| crystal | symmetry | method | result |
|---|---|---|---|
| Cs2CuBeF6 | P21/m | r2SCAN meta-GGA | largest atomic magnetic moment 0.74 μB; net magnetization 0.00 T; energy advantage of parallel spin alignment over the best alternative arrangement -2 meV per magnetic atom |
| Co2MnF6 | Immm | r2SCAN+rVV10 | largest atomic magnetic moment 4.33 μB; net magnetization 0.00 T; energy advantage of parallel spin alignment over the best alternative arrangement -21 meV per magnetic atom |
| LiMnS2 | C2/m | r2SCAN meta-GGA | largest atomic magnetic moment 3.62 μB; net magnetization 0.00 T; energy advantage of parallel spin alignment over the best alternative arrangement -62 meV per magnetic atom |
| U2FeOs | P213 | r2SCAN meta-GGA | largest atomic magnetic moment 2.40 μB; net magnetization 0.03 T; abs((N_↑ − N_↓)/(N_↑ + N_↓)) at E_F 18 % |